Calculated properties

| compound | symmetry | case | theory | remark | result |
|---|---|---|---|---|---|
| Cs2Na2SeIBr | I4mm | - | r2SCAN meta-GGA | - | lowest optical-branch frequency at the BZ center (negative for an imaginary mode) 15.43 cm⁻¹; direction-averaged optical dielectric constant 2.670; n_avg (long-wavelength limit, mean over directions) 1.634; double refraction (ne − no) -0.004 |
| orthorhombic PS2Sc3 | No. 71 | - | SevenNet-l3i5 (machine-learned potential) | - | lowest optical-branch frequency at the BZ center (negative for an imaginary mode) 135.2 cm⁻¹ |
| rhombohedral CaLa2O6Zr | No. 148 | (10-14) facet, terminated by 2 O, with LaO beneath, from the bulk band edges | HSE06 hybrid DFT | - | CBM depth below vacuum 0.49 eV |
| tetragonal CuIn3P2Te2 | No. 115 | - | r2SCAN and r2SCAN+rVV10 | - | highest infrared-active longitudinal optical mode frequency 320 cm⁻¹ |
| tetragonal GeNNiSr | No. 129 | - | r2SCAN meta-GGA | - | intensity reflection coefficient at 450 nm 32 %; intensity reflection coefficient at 550 nm 34 %; intensity reflection coefficient at 633 nm 40 %; intensity reflection coefficient at 650 nm 40 % |
| monoclinic Ag2Cr2PdS6 | No. 12 | calculated at 600 K | r2SCAN meta-GGA | - | lattice contribution to the thermal conductivity 2.5 W/m-K; monoisotopic lattice thermal conductivity 2.5 W/m-K; phonon thermal conductivity for a grain size of 100 nm 2.2 W/m-K; thermal diffusivity of the lattice 1.3 mm²/s; isochoric heat capacity Cv 1.97 MJ/(m³ K); specific-heat-weighted anharmonic phonon linewidth in percent of frequency 6.4 |
| CaTh(PO4)2 | P-1 | - | r2SCAN meta-GGA | - | energy separation between the two highest valence bands 0.06 eV |
| rhombohedral BH6Li2N | No. 148 | - | r2SCAN meta-GGA | without LO-TO splitting | highest phonon wavenumber at q = 0 (without LO–TO splitting) 3491 cm⁻¹ |
| trigonal GdLaO4Rb2 | No. 164 | - | r2SCAN meta-GGA | - | mean Gd spin magnetic moment including the spin polarization it induces 7 μB |
| Hf3Zr5Zn2 | Amm2 | on the lattice of Hf3Ti5Zn2 | GGA-PBEsol | - | avg. NN distance rNN 2.828 angstrom; mean Zr-site bond distance (CN = 12) 2.947 angstrom |
| orthorhombic CuIr2Y2 | No. 71 | uniaxial [010] strain of -4.5%, laterally clamped | r2SCAN meta-GGA | - | lowest optical-branch frequency at the BZ center (negative for an imaginary mode) 92.87 cm⁻¹ |
| C8H5CoKO5 | C2/c | - | r2SCAN+rVV10 | - | average atomic basin volume of potassium from Bader analysis 20.4 Å³; average atomic basin volume of cobalt from Bader analysis 9.3 Å³; average atomic basin volume of hydrogen from Bader analysis 5.9 Å³; average atomic basin volume of carbon from Bader analysis 9.6 Å³; average atomic basin volume of oxygen from Bader analysis 15.0 Å³ |
| monoclinic Te6VZr2 | No. 12 | - | r2SCAN+rVV10 | - | crystal density 6.29 g/cc |
| Li3Tl3PdO8 | R-3m | - | r2SCAN meta-GGA | - | energy separation between the two highest valence bands 0.00 eV |
| P63/mmc Hf(10-10) on P63mc GaN(10-10) | - | - | r2SCAN+rVV10 | this method failed a lab check: work of separation | W_sep 4.22 J m⁻² |
| monoclinic MgPt2Se6 | No. 12 | spin polarisation off | r2SCAN meta-GGA | - | heat of formation -0.52 eV per atom |